1. beta-ZrSi [Cmcm], dilute Au solute: DFT-r2SCAN solution energy of Au on the Si site -0.44 eV, E_sol(Au_Si) at the solubility limit 0.16 eV, volume change per Au atom substituting for Si 8.2 Å^3, Au–vacancy binding energy for Au on the Si site -0.33 eV